rhombohedral Al4NP3 (R3m, no. 160)
functional: hybrid DFT (HSE06)
unit cell volume (hexagonal axes): 426.9 Å³
number of formula units Z: 3

CdZr(AsO4)2 (C2/m)
functional: r2SCAN+rVV10
unit cell volume: 327.8 Å³
number of formula units Z: 2

SbO2 (Pna21)
functional: r2SCAN+rVV10
unit cell volume (24 atoms): 308.4 Å³

monoclinic Ag2In2Se3S (Pc, no. 7)
functional: hybrid DFT (HSE06)
unit cell volume (16 atoms): 438.2 Å³
volume per atom: 27.39 Å³

HfV3N4 (Pm-3m)
functional: r2SCAN+D3(BJ)
unit cell volume (Z = 1): 75.31 Å³

tetragonal MgZn3Te4 (magnesium zinc telluride) (I-42m, no. 121)
functional: r2SCAN+rVV10
unit cell volume (16 atoms): 470.4 Å³

hexagonal Tb3CuGeSe7 (P6_3, no. 173)
functional: hybrid DFT (HSE06)
unit cell volume (24 atoms): 561.4 Å³

Hf2TlC MAX phase
functional: DFT (r2SCAN)
unit cell volume (8 atoms): 142.0 Å³

orthorhombic intermetallic Li2Pt2Ga (Immm, no. 71)
functional: PET-MAD-S 1.6 (machine-learned potential)
unit cell volume: 159.6 Å³
number of formula units Z: 2
volume per atom: 15.96 Å³

monoclinic Ni4SnGe (nickel tin germanide) (P2_1/m, no. 11)
functional: DFT (r2SCAN)
unit cell volume: 151.8 Å³
number of atoms in the cell: 12

monoclinic Si2GeC (Cm, no. 8)
functional: PET-OMat-S (machine-learned potential)
unit cell volume (24 atoms): 363.9 Å³
volume per atom: 15.16 Å³

orthorhombic intermetallic Nd2Zn2In3 (Cmcm, no. 63)
functional: DFT (r2SCAN)
unit cell volume: 683.2 Å³
number of atoms in the cell: 28

orthorhombic intermetallic Ca2Pd2Ag (Immm, no. 71)
functional: PET-OMAD-S (machine-learned potential)
unit cell volume (10 atoms): 211.7 Å³
volume per atom: 21.17 Å³

NiMnSb2O8 (Cmmm)
functional: SevenNet-0 (machine-learned potential)
unit cell volume (24 atoms): 270.5 Å³

hexagonal Sc3ZrO (scandium zirconium oxide) (P6_3/mmc, no. 194)
functional: DFT (r2SCAN)
unit cell volume: 195.1 Å³
number of atoms in the cell: 10
volume per atom: 19.51 Å³

cubic double perovskite MgSr2TeO6
functional: r2SCAN+D4+SOC
unit cell volume (Z = 4): 493.3 Å³

rhombohedral AgHg3Ti3NbO12 (R-3, no. 148)
functional: DFT (r2SCAN)
unit cell volume (hexagonal axes): 1410 Å³
number of atoms in the cell: 120

orthorhombic Nb3CoPd2Ge3 (niobium cobalt palladium germanide) (Amm2, no. 38)
functional: SevenNet-0 (machine-learned potential)
unit cell volume: 281.7 Å³
number of atoms in the cell: 18

hexagonal intermetallic Lu3NiGa2Al3 (P-62m, no. 189)
functional: SevenNet-l3i5 (machine-learned potential)
unit cell volume (9 atoms): 168.9 Å³

FeSn4 (P4/mcc)
functional: HSE03
unit cell volume: 223.7 Å³
number of formula units Z: 2
volume per atom: 22.37 Å³

monoclinic Ca2TiSnPN3 (Pm, no. 6)
functional: DFT (PBEsol)
unit cell volume (8 atoms): 117.1 Å³
volume per atom: 14.64 Å³

monoclinic MnVO4 (manganese vanadium oxide) (Cc, no. 9)
functional: r2SCAN+U
unit cell volume (Z = 4): 252.5 Å³
volume per atom: 10.52 Å³

orthorhombic GeSiCSn (Pmm2, no. 25)
functional: MACE-MPA-0 (machine-learned potential)
unit cell volume: 150.3 Å³
number of atoms in the cell: 8

triclinic intermetallic Pd4Au7 (P-1, no. 2)
functional: SevenNet-l3i5 (machine-learned potential)
unit cell volume: 187.9 Å³
number of formula units Z: 1